First-principles data

At the r2SCAN+rVV10 level, Cs₂Mn₄SnAs₂ [I4/mmm] shows a cell volume V (18 atoms) of 467.8 Å³.
According to PET-OMat-S (machine-learned potential), MgPd2In3 [P6/mmm] has a cell volume V (6 atoms) of 130.8 Å³.
According to DFT (r2SCAN), LaYGa₂ [I4/mmm] has a volume of the conventional unit cell of 198.0 Å³ and a number of atoms in the cell of 8.
According to hybrid DFT (HSE06), BaCaCu₄Si₄N₂ [Cmmm] has a conventional cell volume of 381.1 Å³ and a number of formula units Z of 2.
According to DFT-LDA, Na2Ti3O7 [P21/m] has a volume of the unit cell (Z = 2) of 277.4 Å³ and a volume per atom of 11.56 Å³.
At the PET-OMat-S (machine-learned potential) level, ZnY₂Pd₃ [P4/mmm] shows a volume of the unit cell (Z = 1) of 115.9 Å³ and a volume per atom of 19.31 Å³.
At the DFT (r2SCAN) level, Sc3CuO [Pm-3m] shows a conventional cell volume of 80.75 Å³ and a number of atoms in the cell of 5.
At the HISS level, AgAuTe₂ [C2/m] (remark: doubtful: it relaxed to a cell whose proportions differ from the given one's by over 8%) shows a unit cell volume of 228.9 Å³ and a number of formula units Z of 2.
According to GFN1-xTB (tight binding), GeBi4Te7 [P-3m1] has a unit cell volume (Z = 1) of 346.5 Å³ and a volume per atom of 28.88 Å³.
According to revPBE+D3, LiNO₃ [R3̄c] has a volume of the conventional unit cell (hexagonal axes) of 294.6 Å³, a number of formula units Z of 6 and a volume per atom of 9.820 Å³.
According to DFT (PBE), CeIr₂B₂C [I4/mmm] has a cell volume V (Z = 2) of 153.8 Å³.
According to vdW-DF-cx, RbPSe₆ [Pca2₁] has a cell volume V of 890.2 Å³ and a number of formula units Z of 4.
According to MS-PBEl, W₄Ta₇Mo₅ [P4̄3m] has a cell volume V of 262.6 Å³ and a number of formula units Z of 1.
According to PW91, Ba₃PbS₂O₁₀ [Cm] has a volume of the unit cell of 570.6 Å³ and a number of formula units Z of 2.
According to PET-OMat-S (machine-learned potential), NbAgNi₄ [F4̄3m] has a unit cell volume (Z = 4) of 306.3 Å³.
At the hybrid DFT (HSE06) level, K2SnSeTe [P21/m] shows a volume of the unit cell of 399.0 Å³, a number of atoms in the cell of 10 and a volume per atom of 39.90 Å³.
According to DFT (r2SCAN), NbZn₂Mg [P4/mmm] has a conventional cell volume (Z = 1) of 64.20 Å³.
According to r2SCAN+rVV10, C₈H₁₆Ag₂N₈Pt [P1̄] has a unit cell volume (35 atoms) of 359.1 Å³.
According to SevenNet-0 (machine-learned potential), Mn₂P [P6̄2m] has a unit cell volume (Z = 3) of 104.5 Å³.
According to DFT (r2SCAN), lacunar spinel GaV₄Se₈ [F4̄3m] has a unit cell volume (Z = 4) of 1062 Å³.
At the DFT (r2SCAN) level, GaAlAsSb [P3m1] shows a volume of the unit cell of 103.3 Å³, a number of formula units Z of 1 and a volume per atom of 25.82 Å³.
At the HSE12s level, Hf₅Ir₄Co [P4/mmm] (remark: not the ground state) shows a unit cell volume of 173.0 Å³ and a number of formula units Z of 1.
According to PET-OMAD-S (machine-learned potential), fcc Au has a unit cell volume of 67.76 Å³, a number of atoms in the cell of 4 and a volume per atom of 16.94 Å³.
According to DFT (r2SCAN), HfZrNb₂Si₄ [Pmm2] has a unit cell volume of 135.7 Å³, a number of formula units Z of 1 and a volume per atom of 16.96 Å³.